- Ga2Al4O9 [C2/c]: DFT-r2SCAN volume of the unit cell (60 atoms) 533.4 Å³, volume per atom 8.890 Å³
- FrAl2F7 [P2/m]: DFT-r2SCAN volume of the unit cell 152.6 Å³, number of formula units Z 1
- Sc3ZnC4 [Immm]: DFT-PBE volume of the unit cell 188.5 Å³, number of formula units Z 2
- aluminum telluride (Al2Te3) [Cc]: DFT-r2SCAN volume of the unit cell 654.6 Å³, number of atoms in the cell 20
- K2Li2HfTe4 [C222]: optB88-vdW volume of the unit cell 605.0 Å³, number of formula units Z 2, volume per atom 33.61 Å³
- HfZr2O [Pnna]: r2SCAN+rVV10 volume of the unit cell (Z = 4) 282.2 Å³, volume per atom 17.64 Å³
- Cd3Hg2Te5 [I-4m2]: PET-OMAD-S (machine-learned potential) volume of the unit cell 688.2 Å³, number of formula units Z 2, volume per atom 34.41 Å³
- Be2Zn4S3Se3 [Cm]: DFT-PBEsol volume of the unit cell 454.2 Å³, number of formula units Z 2
- RuNi [P-3m1]: PET-OMat-S (machine-learned potential) volume of the unit cell 50.05 Å³, number of atoms in the cell 4
- NiPd7Cu2Ag2 [P1]: MACE-MPA-0 (machine-learned potential) volume of the unit cell (Z = 1) 180.1 Å³
- silicon carbide (SiC) [P4_2/mnm]: GFN1-xTB (tight binding) volume of the unit cell 94.88 Å³, number of formula units Z 4, volume per atom 11.86 Å³
- LaPdIn [P-62m]: r2SCAN+rVV10 volume of the unit cell (Z = 3) 214.4 Å³
- Ta5Mn [Cmmm]: SevenNet-l3i5 (machine-learned potential) volume of the unit cell 206.6 Å³, number of atoms in the cell 12, volume per atom 17.22 Å³
- MgAg2SiS4 [I-4]: MACE-MPA-0 (machine-learned potential) volume of the unit cell (16 atoms) 355.0 Å³
- rhenium tetrachloride (ReCl4) [Cmmm]: rev-vdW-DF2 volume of the unit cell 224.0 Å³, number of atoms in the cell 10
- In2GaN3 [P3m1]: DFT-PBEsol volume of the unit cell 169.3 Å³, number of atoms in the cell 12
- W2AlInO8 [Cm]: DFT-PBEsol volume of the unit cell 261.1 Å³, number of formula units Z 2
- CaIn7 [Fm-3m]: r2SCAN+rVV10 volume of the unit cell (32 atoms) 819.2 Å³
- RbKNa2Se2 [P4mm]: DFT-r2SCAN volume of the unit cell 180.1 Å³, number of formula units Z 1
- Y3SbSe6 [Pm]: r2SCAN+D4 volume of the unit cell 587.0 Å³, number of atoms in the cell 20
- Ca3Sb2 [P-3m1]: r2SCAN+rVV10 volume of the unit cell (Z = 1) 166.6 Å³
- MnNiSeTe [P3m1]: AM05 volume of the unit cell (4 atoms) 70.07 Å³, volume per atom 17.52 Å³
- Mg2ZrAu2Ga2 [R-3m]: DFT-r2SCAN volume of the unit cell (hexagonal axes, Z = 3) 392.9 Å³
- Tl2FeF5 [P4/mmm]: r2SCAN+U volume of the unit cell (8 atoms) 152.2 Å³